DFT results

Rb2FeCrSe4 [Fddd] by r2SCAN+rVV10 → 4p orbital population per Rb atom (occupied states) 6.0, VBM-referenced center of mass of the occupied Rb 4p partial DOS -11.07 eV, 3d orbital population per Fe atom (occupied states) 6.4, VBM-referenced center of mass of the occupied Fe 3d partial DOS -3.35 eV, 3d orbital population per Cr atom (occupied states) 4.9, VBM-referenced center of mass of the occupied Cr 3d partial DOS -2.26 eV
InAsO4 [I41/a] by hybrid DFT (HSE06) → computed smallest direct gap 3.45 eV, computed band gap with SOC 3.43 eV
ordered Hf0.5Zr0.5O2 [Pc], Mg–Sc complex (MgHf–ScHf), chemically ordered alloy by hybrid DFT (HSE06) (remark: the host may rearrange around Mg_Hf–Sc_Hf(+2); the host may rearrange around Mg_Hf–Sc_Hf(+1)) → (2+/1+) charge transition level above the VBM 0.50 eV, (2+/1+) charge transition level below the CBM 5.08 eV
Y8CSe4S3 [R-3m] by DFT (r2SCAN) → avg. Bader charge (Y) 1.73 e, avg. Bader charge (C) -2.50 e, avg. Bader charge (Se) -1.53 e, avg. Bader charge (S) -1.74 e
HfNiPdPt [Pmmm] by DFT (r2SCAN) → ω_p 2.53 eV, root-mean-square Fermi velocity 5.88 ×10⁵ m/s, ρλ 54.8 ×10⁻¹⁶ Ω m², lowest plasma frequency ω_p 2.43 eV, highest plasma frequency ω_p in any direction 2.60 eV, product of resistivity and electron mean free path along the most favourable axis 51.1 ×10⁻¹⁶ Ω m²
PdCo3Ni4Ge4 [P3m1] by DFT (r2SCAN) (remark: doubtful: the cells may be in different spin or electronic states, so their differences needn't come from the stated change) → lattice parameter a 3.971 Å, lattice constant c 10.64 Å, density 9.241 g/cm3, mean nearest-neighbour distance 2.367 Å
HfTi2 [P-62m] by DFT (r2SCAN) → unscreened intraband plasma energy 2.86 eV, minimum Drude plasma frequency over polarization directions 2.76 eV, energy of the lowest plasmon mode 9.58 eV, absorptance averaged over the solar spectrum in the opaque limit 40 %, visible light transmission (VLT) through a 10 nm film 17 %, spectral width of the hyperbolic regime 0.00 eV
K3ErSi3O8(OH)2 [Pnma], F incorporated on the O sublattice (FO), 4c site (0.3, 0.25, 0.84), most favorable growth conditions for this defect by r2SCAN with HSE06 band edges → formation energy with the Fermi level at midgap 1.08 eV
sulvanite-type Cu3TaTe4, p-type transport by HSE06 + spin-orbit coupling → maximum S²σ/τ at 300 K 5.3 ×10¹⁰ W/(m K² s), maximum S²σ/τ at 600 K 17 ×10¹⁰ W/(m K² s), maximum S²σ/τ at 900 K 31 ×10¹⁰ W/(m K² s)
L12 Ni3Ge [Pm-3m], element: Ni by r2SCAN, harmonic → square root of the one-axis MSD of nickel atoms at 298 K calculated with the r²SCAN functional 0.07 Å
Cd4Hg2S5Te [C222], neutral S vacancy (site 1 of 3), 24-atom cell by DD-r2SCANH → computed width of the largest electronic gap close to E_F 2.243 eV, computed gap between the highest occupied and lowest unoccupied levels 2.243 eV
NdMoO4Br [P-1], Nd vacancy, site 2i at 0.14 0.13 0.73 by r2SCAN with HSE06 band edges → zero-phonon line for hole capture in charge state -3 1.63 eV, ΔE_b (classical, nonradiative hole capture, q = -3) 0.07 eV